Simulation summary

RPBE run on CaY2Te2Se2 [P2/m, No. 10] finished: cell volume V = 232.4 Å³, number of formula units Z = 1, volume per atom = 33.21 Å³
PBE+D3 run on InAs (indium monoarsenide) finished: cell volume V = 235.6 Å³, number of formula units Z = 4
DFT-PBEsol run on La6IrTe2 [P-62m, No. 189] finished: cell volume V = 262.8 Å³, number of atoms in the cell = 9
OFR2 run on SrHN [I4mm, No. 107] finished: cell volume V = 84.35 Å³, number of atoms in the cell = 6, volume per atom = 14.06 Å³